Calculated properties

crystal & symmetry & theory & shear modulus [GPa] & Young's modulus [GPa] \\
\hline
Sc5SbSe5 & C2/m & DFT (r2SCAN) & 46 & 113 \\